Calculated properties

## LaSc2InN (P4/mmm)
DFT (r2SCAN) results
unit cell volume: 105.9 Å³
number of formula units Z: 1

## Ir2CdAl (P4/mmm)
PET-OMat-S (machine-learned potential) results
unit cell volume: 61.66 Å³
number of formula units Z: 1

## Pb3Ti2O7 (Pmmn)
r²SCAN+rVV10 results
unit cell volume: 1027 Å³
number of atoms in the cell: 72
volume per atom: 14.26 Å³

## NbWRu6Si4 (I4/mmm)
HISS results
unit cell volume: 309.9 Å³
number of formula units Z: 2

## Sr2CrF6 (Cmce)
DFT-PBEsol results
unit cell volume: 542.0 Å³
number of formula units Z: 4

## TaAuCuZn (F-43m)
PET-OMat-S (machine-learned potential) results
unit cell volume (Z = 4): 250.9 Å³

## Li2CaCu2As2 (R-3m)
DFT (r2SCAN) results
unit cell volume (hexagonal axes): 352.0 Å³
number of formula units Z: 3

## CaTb3Mn4O12 (Pm)
DFT (r2SCAN) results
unit cell volume: 219.6 Å³
number of atoms in the cell: 20

## Ba3Ag3Al2CdGe6 (F222)
DFT (r2SCAN) results
unit cell volume (Z = 4): 1382 Å³

## Li3AgAuCl5 (Imm2)
PBE+D3(BJ) results
unit cell volume (20 atoms): 367.1 Å³

## Ru2RhAl3 (P4/mmm)
DFT-PBEsol results
unit cell volume: 78.93 Å³
number of atoms in the cell: 6

## LiPaN2 (R-3m)
optB86b-vdW results
unit cell volume (hexagonal axes, Z = 6): 300.7 Å³

## beta1-NiZn (P4/mmm)
DFT (r2SCAN) results
unit cell volume: 23.12 Å³
number of atoms in the cell: 2
volume per atom: 11.56 Å³

## Ti8Ta2Rh (C2/m)
DFT (r2SCAN) results
unit cell volume (Z = 2): 371.1 Å³

## stibnite antimony(III) sulfide (Pnma)
BEEF-vdW results
unit cell volume: 547.0 Å³
number of atoms in the cell: 20

## C6H6CoN8O4 (C2/c)
r²SCAN+rVV10 results
unit cell volume (Z = 4): 959.0 Å³